r2SCAN run on WZn3O6 (P1, no. 1) finished: total spin moment = 0.00 μB per formula unit
r2SCAN run on CsGdN4H8 (Cc, no. 9) finished: total spin moment = 0.00 μB per formula unit
r2SCAN run on Pt3Ge (C2/m, no. 12) finished: total spin moment = 0.00 μB per formula unit
r2SCAN run on Cu2La2CaO6 (I4mm, no. 107) finished: total spin moment = 0.00 μB per formula unit
r2SCAN run on Ni3AgO2F6 (P-3m1, no. 164) (remark: the magnetic order is undecided) finished: total spin moment = 0.99 μB per formula unit
PBE run on LiMg4B3N6 (Im-3m) finished: total spin moment = 0.00 μB per formula unit
r2SCAN run on Be2LiKAs2 (P-3m1, no. 164) finished: total spin moment = 0.00 μB per formula unit
r2SCAN run on MgPb (P-6m2) finished: total spin moment = 0.00 μB per formula unit
r2SCAN+rVV10 run on C10H18CuN2O8 (P21/c, no. 14) finished: total spin moment = 0.00 μB per formula unit
r2SCAN+rVV10 run on La3CTe (Pnma, no. 62) finished: total spin moment = 1.0 μB per formula unit
r2SCAN run on RbC9 (C2/m, no. 12) finished: total spin moment = 0.00 μB per formula unit
r2SCAN run on Sn3RuCo2 (Pmma, no. 51) finished: total spin moment = 0.00 μB per formula unit
PBEsol run on CrLiSe2 (P-3m1, no. 164) finished: total spin moment = 3.0 μB per formula unit
r2SCAN+rVV10 run on MnRh2Se4 (C2/m) finished: total spin moment = 0.00 μB per formula unit
r2SCAN+U run on mercury(I) tungstate (Hg2WO4) (C2/c, no. 15) finished: total spin moment = 0.00 μB per formula unit
r2SCAN+rVV10 run on GdBiSe3 (R3c) finished: total spin moment = 0.00 μB per formula unit
r2SCAN+U run on NbCrYO6 (Pna21, no. 33) finished: total spin moment = 2.00 μB per formula unit
PBEsol run on Ni3K2SbO8 (R-3m, no. 166) (remark: another spin order may be lower) finished: total spin moment = 3.00 μB per formula unit
r2SCAN+rVV10 run on gadolinium scandium oxide (GdScO3) (Pnma, no. 62) finished: total spin moment = 0.00 μB per formula unit
r2SCAN+D3(BJ)-ATM run on VSn3 (I4/mmm) (remark: another spin order may be lower) finished: total spin moment = 3.12 μB per formula unit
r2SCAN run on Mg3N2 (P-3m1) finished: total spin moment = 0.00 μB per formula unit
r2SCAN+rVV10 run on fluorite cadmium difluoride finished: total spin moment = 0.00 μB per formula unit
PBE+U run on GaCoLa2O6 (R-3, no. 148) finished: total spin moment = 0.00 μB per formula unit
r2SCAN run on AgPdSr (P-6m2, no. 187) finished: total spin moment = 0.00 μB per formula unit